Calculated properties

LiVCoAl (F-43m, No. 216) was studied in HSE06, where its cell volume V (16 atoms) equals 184.1 Å³.
Hf4ZrS6Se4 (P3m1, No. 156) was studied in r²SCAN+D3(BJ), where its cell volume V equals 353.2 Å³ and its number of atoms in the cell equals 15.
Within r2SCAN, Sc2Cd2InGaC4 (I-42m, No. 121) is found to have a cell volume V of 326.0 Å³ and a number of atoms in the cell of 20.
NaIrTe2 (P63/mmc, No. 194) was studied in PBE0, where its cell volume V (8 atoms) equals 207.8 Å³.
Within r2SCAN, GdCdZn (P63/mmc, No. 194) is found to have a cell volume V (Z = 2) of 135.1 Å³.
WIr2Al (Fm-3m, No. 225) was studied in PBE, where its cell volume V equals 240.4 Å³ and its number of atoms in the cell equals 16.
Within HSE06, Ti4MoWC4 (Pm) is found to have a cell volume V (10 atoms) of 114.3 Å³.
Within MACE-MPA-0 (machine-learned potential), Y2SiWO8 (I-4, No. 82) is found to have a cell volume V (24 atoms) of 290.2 Å³.
Fe17O24 (Cm, No. 8) was studied in r²SCAN+U, where its cell volume V equals 902.0 Å³ and its number of atoms in the cell equals 82.
HgZn2TeSe2 (Imm2, No. 44) was studied in HSE06, where its cell volume V (12 atoms) equals 323.8 Å³ and its volume per atom equals 26.98 Å³.
Within PBEsol, tin dioxide (R32, No. 155) is found to have a cell volume V (hexagonal axes) of 695.9 Å³, a number of atoms in the cell of 27 and a volume per atom of 25.78 Å³.
YInAl2O6 (Imm2) was studied in PBEsol, where its cell volume V (20 atoms) equals 202.3 Å³.
Within MACE-MPA-0 (machine-learned potential), Sc2CuAl3 (Cm) is found to have a cell volume V of 212.2 Å³ and a number of formula units Z of 2.
Y2ScWHf3N8 (C2/m, No. 12) was studied in MACE-MPA-0 (machine-learned potential), where its cell volume V equals 384.1 Å³ and its number of formula units Z equals 2.
Within r2SCAN, Zr8Re (C2/m) is found to have a cell volume V of 802.1 Å³ and a number of formula units Z of 4.
SmCoGe (Pnma, No. 62) was studied in r2SCAN, where its cell volume V equals 222.4 Å³, its number of formula units Z equals 4 and its volume per atom equals 18.53 Å³.
Within PBEsol, Y2CoIr2Pd (C2/m, No. 12) (remark: not the ground state) is found to have a cell volume V of 203.0 Å³, a number of atoms in the cell of 12 and a volume per atom of 16.92 Å³.
Within LDA, MnCo5Pd2 (P3m1, No. 156) (remark: doubtful) is found to have a cell volume V of 89.29 Å³ and a number of formula units Z of 1.
Within r2SCAN, Au2NbAl (P4/mmm, No. 123) is found to have a cell volume V (Z = 1) of 66.68 Å³ and a volume per atom of 16.67 Å³.
Within PET-OMat-S+D3(BJ) (machine-learned potential), alpha-rubidium azide (I4/mcm, No. 140) is found to have a cell volume V (16 atoms) of 298.9 Å³.
Within r2SCAN, LaAl (Pm-3m) is found to have a cell volume V of 55.40 Å³ and a number of formula units Z of 1.
MgCdSSe (Pmm2, No. 25) was studied in PET-OMat-S (machine-learned potential), where its cell volume V equals 105.6 Å³, its number of formula units Z equals 1 and its volume per atom equals 26.41 Å³.
Na3MoO4Cl (P4/nmm) was studied in r²SCAN+D3, where its cell volume V equals 288.7 Å³ and its number of formula units Z equals 2.
Within r2SCAN, HfAu2Zn3 (P6/mmm) is found to have a cell volume V (6 atoms) of 99.84 Å³.